At the r2SCAN+rVV10 level, monoclinic ordered Ba2.5Sr0.5Sb2 (space group C2/m) shows a PDOS(EF) of barium 5d orbitals per eV per atom of Ba of 0.045, a PDOS(EF) of strontium 4d orbitals per eV per atom of Sr of 0.032, a PDOS(EF) of antimony 5s orbitals per eV per atom of Sb of 0.001 and a PDOS(EF) of antimony 5p orbitals per eV per atom of Sb of 0.036.